With DFT-HSE06, we obtain for CsScCrCl<sub>6</sub> (C2) a magnitude of the largest Cr magnetic moment within atomic spheres of 3.45 μ_B.
With DFT-HSE06, we obtain for Li2MnBr4 (Cmmm) a magnitude of the largest Mn magnetic moment within atomic spheres of 4.57 μ_B.
Calculations on Yb3Re2O10 (C2/m) with DFT-HSE06 yield a magnitude of the largest Yb magnetic moment within atomic spheres of 0.97 μ_B and a magnitude of the largest Re magnetic moment within atomic spheres of 0.17 μ_B.
With DFT-HSE06, we obtain for K<sub>3</sub>PaV<sub>2</sub>O<sub>8</sub> (C2/m) a magnitude of the largest V magnetic moment within atomic spheres of 0.66 μ_B.
Calculations on SrNiRuO<sub>6</sub> (C2) with DFT-HSE06 yield a magnitude of the largest Ru magnetic moment within atomic spheres of 1.00 μ_B and a magnitude of the largest O magnetic moment within atomic spheres of 0.16 μ_B.
Calculations on (NH<sub>4</sub>)<sub>2</sub>Mn(H<sub>2</sub>P<sub>2</sub>O<sub>7</sub>)<sub>2</sub>·2H<sub>2</sub>O (P-1) with DFT-HSE06 yield a magnitude of the largest Mn magnetic moment within atomic spheres of 4.28 μ_B.
Calculations on ordered RbMg<sub>1.5</sub>Cd<sub>0.5</sub>F<sub>6</sub> (R-3m) with DFT-HSE06 yield a magnitude of the largest Cd magnetic moment within atomic spheres of 0.35 μ_B and a magnitude of the largest F magnetic moment within atomic spheres of 0.25 μ_B.
With DFT-HSE06, we obtain for KMn<sub>2</sub>PdBr<sub>8</sub> (P-1) a magnitude of the largest Mn magnetic moment within atomic spheres of 4.36 μ_B, a magnitude of the largest Pd magnetic moment within atomic spheres of 0.50 μ_B and a magnitude of the largest Br magnetic moment within atomic spheres of 0.11 μ_B.
With DFT-HSE06, we obtain for Ba2RhAuAs2 (P-6m2) a magnitude of the largest Rh magnetic moment within atomic spheres of 0.34 μ_B and a magnitude of the largest As magnetic moment within atomic spheres of 0.10 μ_B.
With DFT-HSE06, we obtain for jarosite-type NaV<sub>3</sub>(SO<sub>4</sub>)<sub>2</sub>(OH)<sub>6</sub> a magnitude of the largest V magnetic moment within atomic spheres of 1.56 μ_B.
Calculations on Li<sub>4</sub>RhIrO<sub>6</sub> (C2) with DFT-HSE06 yield a magnitude of the largest Ir magnetic moment within atomic spheres of 0.89 μ_B, a magnitude of the largest Rh magnetic moment within atomic spheres of 0.14 μ_B and a magnitude of the largest O magnetic moment within atomic spheres of 0.11 μ_B.
Calculations on Ba2ScGeO6 (Fm-3m) with DFT-HSE06 yield a magnitude of the largest O magnetic moment within atomic spheres of 0.17 μ_B.